Calculated properties

compound & symmetry & case & theory & result \\
\hline
orthorhombic Al2CuGaIr2Ti3 & Amm2 & - & r2SCAN meta-GGA & abs(CQ) for Ga 24.8 MHz; Ga NQR frequency ν_NQR (highest line) 13.1 MHz; principal EFG component Vzz at the Al site 1.82 ×10²¹ V/m²; ηQ(Al) 0.64; abs(CQ) for Al 6.47 MHz; Al NQR frequency ν_NQR (highest line) 1.82 MHz \\
Ba3NSe & C2/c & - & r2SCAN+rVV10 & elastic stiffness C46 -2.0 GPa \\
hexagonal B2CaRh3 & P6/mmm & - & r2SCAN meta-GGA & density 7.88 g/cm³; signed distance to the hull of all other phases (positive above) -10 meV atom⁻¹; crystal binding energy relative to isolated atoms 5.82 eV atom⁻¹; Fermi-level density of states 0.18 per eV per atom \\
orthorhombic ordered Ga0.25Al0.75P & Pmm2 & (100) plane strained biaxially by +0.75% & GAM & strain energy 1.145 meV atom⁻¹; mean in-plane stress σ∥ (positive = tensile) 1.339 GPa \\
ErNi2Si2 & I4/mmm & (112) surface, no spin & r2SCAN meta-GGA & γ_surf 1.86 J m⁻² \\
tetragonal PbSi2Sn3 & I-4m2 & - & r2SCAN+rVV10 & near-Fermi-level density of states (DOS, window half-width ≈ 0.4 eV) 0.094 states/eV per atom \\
Sc5RuZn4 & P4/mmm & - & r2SCAN meta-GGA & unscreened Drude ħω_p 4.55 eV; position of the lowest plasmon resonance 13.29 eV; solar absorptance αs (opaque) 48 %; fraction of daylight transmitted by a 10-nm-thick film 31 %; hyperbolic bandwidth 0.00 eV; mean imaginary dielectric constant ε₂ due to interband transitions at wavelengths of 800 to 2500 nm 12 \\
monoclinic K2Mn3S4 & P2/c & - & r2SCAN meta-GGA & dNN(Mn–S) 2.39 Å; dNN(K–S) 3.31 Å \\